{"formula": "cubic HfNiGe", "sg": "F-43m, no. 216", "xc": "SCAN", "minimum optical phonon frequency ω_min at the Γ point (imaginary modes negative) [cm⁻¹]": 202.1}
{"formula": "antiperovskite K3IO", "xc": "GGA-PBEsol", "minimum optical phonon frequency ω_min at the Γ point (imaginary modes negative) [cm⁻¹]": 67.53, "orientation-averaged phonon thermal conductivity at 300 K [W m⁻¹ K⁻¹]": 0.721, "Tr(κL)/3 at 300 K with zero isotopic mass variance [W m⁻¹ K⁻¹]": 0.722}